Calculated properties

Within rev-vdW-DF2, monoclinic TaNbReS6 (Cm, monoclinic) is found to have an electronic DOS in a window of about ±0.2 eV centered on the Fermi energy of 0.295 states/eV per atom.